We ran r2SCAN with HSE06 band edges on N on O's site in monoclinic ZrO2 [P21/c] (site 4e at 0.05 0.76 0.02) (remark: further charges may be stable) and found that its E_ZPL (electron capture, initial charge 0) is 3.75 eV, its relaxation energy for electron capture in charge state 0 is 1.15 eV, its mean phonon energy ħω for electron capture at q = 0 is 56 meV, its Huang–Rhys factor S (lower bound, electron capture, q = 0) is 20.4 and its luminescence peak if a centre of charge 0 captures an electron radiatively is 2.60 eV.
When Sr₂V₃O₉ [Cc] is calculated with r²SCAN, the highest magnetic moment on any atom is 0.68 Bohr magnetons, the magnetisation μ0M is 0.00 T and the energy change from FM to the most stable non-FM ordering is -6 meV per magnetic atom.
We ran r²SCAN on Ti₃Si [I4̄] and found that its net magnetization is 0.00 Bohr magnetons per atom.
We ran r²SCAN on Zr₆ON₂ [Pnnm] and found that its bulk elastic modulus is 164 GPa.
When TiAl(101) in contact with HfO₂(210) (polar orthorhombic hafnia structure) is calculated with r2SCAN+rVV10 (remark: this method failed a lab check: a work of adhesion's change between two substrates), the W_sep is 1.96 J/m², the work of adhesion Wad (at most 2γ_metal) is 1.96 J/m² and the Young contact angle θY is 92.4 deg.
We ran r²SCAN on Sc4Ir3Ag [R-3m] and found that its lightness (L*) is 77, its a* value is 1, its b* is 23 and its chroma C* is 23.
When Cu₃AsTe₄ [Pmn2₁] is calculated with r²SCAN, the V/N is 26.4 Å^3/atom.
When K₂PdAs₂ [Cmcm] is calculated with r2SCAN+rVV10, the shortest As–As distance is 2.41 Å, the minimum Pd–As interatomic distance is 2.51 Å, the minimum K–Pd interatomic distance is 3.28 Å and the minimum K–As interatomic distance is 3.30 Å.
When Ag₅Al₇ [Amm2] is calculated with r²SCAN, the bare intraband plasma frequency ħω_p is 6.53 eV, the lowest bare plasma energy over all polarisations is 5.70 eV, the lowest-energy plasmon is 13.79 eV, the −ε1/ε2 at 633 nm is 0.98, the solar absorptance of an opaque sample is 20 % and the luminous transmittance T_lum for a 10 nm thin film is 15 %.
We ran HSE06 on platinum incorporated on the iridium sublattice in Mg₆IrZn [I4/mmm] (11.1% Pt) and found that its density of states N(E) averaged over approximately EF ± 0.4 eV is 0.259 states/eV per atom.
We ran r2SCAN+rVV10 on PbInBr₃ [P2₁/m] (remark: without LO-TO splitting) and found that its highest optical phonon frequency at Γ is 141 cm-1.
In experiments on Li2MoO3 (α, cubic, Fm-3m), the density is 4.89 g/cm³ (X-ray density, X-ray diffraction). We ran r2SCAN+U on Li₂MoO₃ [C2/m] and found that its hull distance is 11 meV per atom and its mass per unit volume is 4.67 g cm⁻³.
We ran r2SCAN+rVV10 shifted to the HSE06 gap on HfS3 [Cmcm] and found that its n (E ∥ a, λ = 589 nm) is 2.99, its RI at 589 nm (along b) is 2.65 and its n (E ∥ c, λ = 589 nm) is 2.97.
When Ca₃AgAl₃Si₂ [P6̄2m] is calculated with r²SCAN, the Vzz(Ca) is -0.55 ×10²¹ V/m², the quadrupole asymmetry parameter for calcium is 0.82, the magnitude of CQ(Ca) is 0.541 MHz, the highest pure quadrupole resonance frequency of calcium is 0.107 MHz, the Vzz(Al) is -1.22 ×10²¹ V/m² and the quadrupole asymmetry parameter for aluminum is 0.17.
When Ti9C7 [P-31m] is calculated with r²SCAN, the V/N is 11.4 Å^3/atom.
We ran r2SCAN shifted to the HSE06 gap on Na₃PtIn₃O₈ [R3̄m] and found that its long-wavelength limit of the optical refractive index n∞ is 1.96, its electronic part of the relative permittivity (εel) is 3.83, its n(589 nm) is 2.01, its Δn(λ → ∞) is 0.153, its birefringence at 589 nm is 0.171 and its νd is 26.
When MoMnGaC [P6₃mc] is calculated with r²SCAN, the mean interband ε″ (800–2500 nm) is 32.
When amorphous Ge26Se61S13 is calculated with r2SCAN+rVV10 (remark: a learned potential made the glass), the mass density ρm is 3.890 g cm⁻³, the Young's modulus E is 13.780 GPa, the average atomic coordination is 2.523, the mean bond distance is 2.347 Å and the formation energy is -0.162 eV atom⁻¹.
When CeMg₂H₇ [P4₁2₁2] is calculated with r²SCAN, the onset of opposite-spin states below the top of the valence band is 2.00 eV and the E_CBM(opposite spin) − E_CBM is 0.33 eV.
We ran r2SCAN+rVV10 on Cs₂NaInI₄ [P2/m] and found that its electron density-of-states effective mass is 0.66 m_0, its effective conduction band density of states (300 K) is 1.4e+19 per cm³, its energy distance from the lowest conduction band to the next is 0.70 eV, its effective hole mass is 1.6 m_0, its density of states effective mass of holes is 2.3 m_0 and its hole effective density of states (Nv) at room temperature is 8.5e+19 per cm³.
When Mg₂IrAu [P4/mmm] is calculated with r²SCAN, the density of states at the Fermi level is 0.31 per eV per atom.
We ran PBEsol on VTi₃Si₂Ge₂ [Pm] (on the lattice of ZrTi3Si2Ge2) and found that its total EPC strength λ is 0.318 and its mean free path of electrons at room temperature is 4.219 nm.
When Ga₅Al₂P₃Sb₄ [R3m] (at 6 GPa) is calculated with r²SCAN, the a-axis lattice constant is 4.031 Å, the lattice parameter c is 69.34 Å, the mass per unit volume is 5.015 g cm⁻³, the average nearest-neighbor distance is 2.422 Å, the shortest Al–neighbor distance in the first coordination shell is 2.317 Å and the maximum first-shell bond length around aluminum is 2.537 Å.
We ran r²SCAN on LiHoS₂ [R3̄m] and found that its bulk elastic modulus is 53 GPa.